At the HSE06 with independent particles level, paraelectric LiNbO3 (wavelength: 193) shows a HSE06 absorption coefficient at 193 nm of 109.38 per μm, an independent-particle optical dielectric constant from the HSE06 band structure of 4.81 and an Abbe value based on the HSE06 electronic structure of 20.0. Experimentally, LiNbO3 (R3c) has an electronic permittivity of 4.5 (single crystal, at 1060 nm, square of refractive index at 1.06 um).